When a random alloy of FexMn1−xSi (x = 0.5) [P213] is calculated with r2SCAN, the mean sizes of spin moments in atomic spheres (Fe) is 1.22 μB, the mean sizes of spin moments in atomic spheres (Mn) is 2.18 μB and the mean sizes of spin moments in atomic spheres (Si) is 0.10 μB.
When the (110) facet of colusite Cu13Ge3MoS16 (top layer half a layer of Cu3GeS4, then Cu3GeS4 and Cu4MoS4) is calculated with r2SCAN, the outer atoms move out from slab middle (Ge) is -0.45 Å.
When a Ti3Ga contact to InGaP2(001) is calculated with r2SCAN with HSE06 band edges (remark: this method failed its lab check), the electron barrier is 0.51 eV and the hole barrier is 1.22 eV.
We ran PET-OMat-S (machine-learned potential) on Al2BaPt [R-3m] and found that its lowest optical phonon at the zone centre (negative if imaginary) is 58.54 cm⁻¹.
We ran HSE06 on InSbSe [Cm] and found that its electronic permittivity is 11.4, its refractive index is 3.38, its birefringence is 0.472, its reflectance below the gap is 0.295 and its electronic polarisability is 16.4 Å³ per formula unit.
We ran r2SCAN on the (211) facet of In2Pd [Fm-3m] and found that its surface energy is 0.94 J/m².
When V substituting for Ge in chalcopyrite CdGeP2 [I-42d] (1 in 8) is calculated with PBEsol+DMFT, the largest lasting moment of a d shell in the paramagnet is 1.208 μB and the largest instantaneous moment of a d shell is 2.008 μB.
We ran r2SCAN on B4Ca2Co2Ir3 [Fmmm] and found that its shear modulus is 109 GPa, its Young's modulus is 273 GPa, its Poisson ratio is 0.26, its density is 9.65 g/cm³, its hydrostatic bulk modulus is 186 GPa and its universal anisotropy index is 0.10.
We ran r2SCAN+U on As2NiO6 [P-31m] and found that its electron density of states mass is 0.34 m_e, its effective density of conduction states at 300 K is 5e+18 per cm³, its distance to the next conduction band of its spin is 0.89 eV, its hole mass is 3.4 m_e, its hole density of states mass is 9.2 m_e and its effective density of valence states at 300 K is 7e+20 per cm³.
When the (100) surface of SmTe2 [P4/nmm] (ending in half a plane of SmTe2 over SmTe2) is calculated with r2SCAN+rVV10, the outer atoms move out from slab middle (Sm) is -0.52 Å.
We ran the study of adsorption in HSE06+D4 (starting from r2SCAN's structures) on the (001) surface of TaNb2Au [Cmmm] and found that its adsorption energy of H by HSE06+D4 is -0.85 eV, its adsorption energy of CH3 by HSE06+D4 is 0.83 eV and its adsorption energy of H less that of CH3 by HSE06+D4 is -1.68 eV.
When Ca4F14Zn3 [P-62m] is calculated with r2SCAN, the electrons per atom (filled shells, Zn 3d) is 9.9, the band centre from the valence band top (filled shells, Zn 3d) is -2.95 eV, the electrons per atom (filled shells, F 2p) is 5.8 and the band centre from the valence band top (filled shells, F 2p) is -2.27 eV.
When electrons in Ag4K2S3 [C2/m] is calculated with r2SCAN + spin-orbit coupling (remark: The undoped crystal's own electrons and holes change the coefficient by 10 μV/K or more up to 10¹⁸ per cm³ at 600 K and up to 10¹⁹ at 900 K, and the second set's often at heavier doping and lower temperature too. Those values hang on the gap, and on giving electrons and holes the same relaxation time. r2SCAN usually makes a gap too narrow. HSE06 gives these bands a gap of 0.88 eV), the Seebeck coefficient at 600 K (doping 1e+18 per cm³) is -198 μV/K, the Seebeck coefficient at 600 K (doping 1e+19 per cm³) is -249 μV/K and the Seebeck coefficient at 600 K (doping 1e+20 per cm³) is -103 μV/K.
We ran r2SCAN+rVV10 on BiInLa4N [Cmcm] and found that its nearest neighbours (La–N) is 2.38 Å, its nearest neighbours (La–In) is 3.21 Å and its nearest neighbours (La–Bi) is 3.46 Å.
We ran vdW-DF-C09 on Co3FeSn8 [P422] and found that its density of states within about 0.4 eV of the Fermi level is 0.735 states/eV per atom.
We ran r2SCAN+rVV10 on C12H4F6 [C2/c] and found that its electron mass (along c) is 5.4 m_e and its electron mass (along b) is 14 m_e.